Computed values

According to r²SCAN, Sn$_{2}$MnLu$_{2}$ (#12) has a rigidity modulus of 43 GPa and a Young modulus of 109 GPa.

According to r²SCAN, YInS3 (P212121) has a rigidity modulus of 27 GPa and a Young modulus of 72 GPa.

According to r²SCAN, Al$_{2}$CS (#166) has a rigidity modulus of 27 GPa and a Young modulus of 67 GPa.

According to r²SCAN, BiNi$_{2}$Ho$_{5}$ (#140) has a rigidity modulus of 22.7 GPa, a Young modulus of 60.9 GPa, a Poisson ratio (ν) of 0.34, a ρ$_{calc}$ of 9.88 g/cm^3, a bulk modulus −V(∂P/∂V) of 64.7 GPa and an elastic anisotropy (universal index) of 0.92.

According to r²SCAN, Na$_{2}$Te$_{4}$O$_{9}$ (#2) has a rigidity modulus of 17.6 GPa, a Young modulus of 44.3 GPa, a Poisson ratio (ν) of 0.26, a ρ$_{calc}$ of 4.96 g/cm^3, a bulk modulus −V(∂P/∂V) of 26.2 GPa and an elastic anisotropy (universal index) of 2.9.

At the r²SCAN level, Sc$_{3}$S (#63) shows a rigidity modulus of 49.9 GPa, a Young modulus of 122 GPa, a Poisson ratio (ν) of 0.23, a ρ$_{calc}$ of 3.47 g/cm^3, a bulk modulus −V(∂P/∂V) of 73.5 GPa and an elastic anisotropy (universal index) of 0.55.

According to r²SCAN, Ga$_{9}$Co$_{2}$Y$_{3}$ (#71) has a rigidity modulus of 69.1 GPa, a Young modulus of 167 GPa, a Poisson ratio (ν) of 0.21, a ρ$_{calc}$ of 7.00 g/cm^3, a bulk modulus −V(∂P/∂V) of 95.4 GPa and an elastic anisotropy (universal index) of 0.22.

At the r²SCAN level, Mg2Rh3Bi (P-3m1) shows a rigidity modulus of 61.2 GPa, a Young modulus of 160 GPa, a Poisson ratio (ν) of 0.31, a ρ$_{calc}$ of 9.80 g/cm^3, a bulk modulus −V(∂P/∂V) of 140 GPa and an elastic anisotropy (universal index) of 0.42.